| crystal | space group | theory | remark | result |
|---|---|---|---|---|
| BiInTe3 | P21/m | HSE06 + spin-orbit coupling | - | S$_{undoped}$(300 K) with DOS scattering -323 μV K⁻¹; S$_{undoped}$(600 K) with DOS scattering -226 μV K⁻¹; S$_{undoped}$(900 K) with DOS scattering -173 μV K⁻¹ |
| CaB2C2 | I4/mcm | r²SCAN + spin-orbit coupling | The undoped crystal's own electrons and holes change the coefficient by 10 μV/K or more up to 10¹⁸ per cm³ at 600 K and up to 10¹⁹ at 900 K, and the second set's often at heavier doping and lower temperature too. Those values hang on the gap, and on giving electrons and holes the same relaxation time. r2SCAN usually makes a gap too narrow. HSE06 gives these bands a gap of 0.98 eV | S$_{undoped}$(600 K) with DOS scattering -275 μV K⁻¹; S$_{undoped}$(900 K) with DOS scattering -249 μV K⁻¹ |